When orthorhombic PdGe is calculated with r2SCAN, the formation energy from the elements is -0.42 eV/atom.
When Sr$_{2}$RuO$_{5}$ [Pnma] is calculated with r2SCAN, the formation energy from the elements is -2.14 eV/atom.
When SrLaMnTaO$_{6}$ [Pc] is calculated with r²SCAN+U, the formation energy from the elements is -3.27 eV/atom.
When C$_{18}$H$_{26}$N$_{2}$O$_{14}$S$_{2}$ [P$\bar{1}$] is calculated with r²SCAN+rVV10, the formation energy from the elements is -0.57 eV/atom.
Measurements on Ni3Ge (Pm-3m) find a formation enthalpy of -117 kJ/mol. We ran r2SCAN on Ni$_{3}$Ge [Pmmn] and found that its formation energy from the elements is -0.21 eV/atom.
We ran r2SCAN on Na$_{3}$TaO$_{4}$ [Pmn2$_{1}$] and found that its formation energy from the elements is -2.47 eV/atom.
When orthorhombic CdSnSCl2 [Cmcm] is calculated with r²SCAN+rVV10, the formation energy from the elements is -1.07 eV/atom.
When TaIr [Cmcm] is calculated with r²SCAN+rVV10, the formation energy from the elements is -0.63 eV/atom.
When Al$_{3}$B$_{2}$P$_{5}$ [Imm2] is calculated with HSE06, the formation energy from the elements is -0.43 eV/atom.
We ran r2SCAN on CrP4 [C2/c] and found that its formation energy from the elements is -0.32 eV/atom.
We ran r²SCAN+rVV10 on Sr$_{2}$PaScSb$_{4}$ [P2/m] and found that its formation energy from the elements is -1.06 eV/atom.
When Ru3Cu2Ag [P3m1] is calculated with r²SCAN+rVV10, the formation energy from the elements is 0.28 eV/atom.